CuHg2AlS4 (I-4), temperature: 600, bands: hse06, carriers: holes, doping: 19 by AMSET without the carriers' screening of phonons (r²SCAN's bands fitted to HSE06's, with spin-orbit coupling) -> μ_h (AMSET, 600 K) 5 cm² V⁻¹ s⁻¹, AMSET hole mobility along the second-best axis at 600 K 5 cm² V⁻¹ s⁻¹, polar optical phonon (POP) fraction of intrinsic hole scattering at 600 K 96 %, Fröhlich scattering rate for holes in the pristine material at 600 K 293.1 per ps, μ_p from AMSET at 600 K and 10¹⁹ holes/cm³ 5 cm² V⁻¹ s⁻¹, electrical conductivity σ computed with AMSET for 10¹⁹ cm⁻³ hole doping at 600 K 7 S/cm
tetragonal AgZn₂GaS₄ (I4̄2m) by AMSET without the carriers' screening of phonons (r²SCAN's bands fitted to HSE06's, with spin-orbit coupling) -> μ_h (AMSET, 600 K) 6 cm² V⁻¹ s⁻¹, p-type PF_max (AMSET, 600 K) 11.1 μW/(cm K²), Seebeck coefficient calculated with AMSET at 600 K and a hole concentration of 10¹⁹ cm⁻³ 510 uV/K, dimensionless figure of merit at 600 K, optimized over hole concentration, for an assumed phonon thermal conductivity 0.50, AMSET hole mobility along the second-best axis at 600 K 6 cm² V⁻¹ s⁻¹, Fröhlich scattering rate for holes in the pristine material at 600 K 228.1 per ps
cubic LiZrNiIn (F4̄3m), temperature: 600, bands: hse06, carriers: holes, doping: 19 by AMSET without the carriers' screening of phonons (r²SCAN's bands fitted to HSE06's, with spin-orbit coupling) -> μ_h (AMSET, 600 K) 42 cm² V⁻¹ s⁻¹, AMSET hole mobility along the second-best axis at 600 K 42 cm² V⁻¹ s⁻¹, polar optical phonon (POP) fraction of intrinsic hole scattering at 600 K 92 %, Fröhlich scattering rate for holes in the pristine material at 600 K 49.8 per ps, μ_p from AMSET at 600 K and 10¹⁹ holes/cm³ 37 cm² V⁻¹ s⁻¹, electrical conductivity σ computed with AMSET for 10¹⁹ cm⁻³ hole doping at 600 K 60 S/cm
rhombohedral CaZrN₂ (R3̄m) by AMSET without the carriers' screening of phonons (r²SCAN's bands fitted to HSE06's, with spin-orbit coupling) -> μ_h (AMSET, 600 K) 23 cm² V⁻¹ s⁻¹, p-type PF_max (AMSET, 600 K) 7.0 μW/(cm K²), Seebeck coefficient calculated with AMSET at 600 K and a hole concentration of 10¹⁹ cm⁻³ 320 uV/K, dimensionless figure of merit at 600 K, optimized over hole concentration, for an assumed phonon thermal conductivity 0.32, AMSET hole mobility along the second-best axis at 600 K 28 cm² V⁻¹ s⁻¹, Fröhlich scattering rate for holes in the pristine material at 600 K 132.2 per ps